Simulation summary

According to r²SCAN, Sc2VC2 (C2/c) has a unit cell volume (20 atoms) of 271.6 Å³.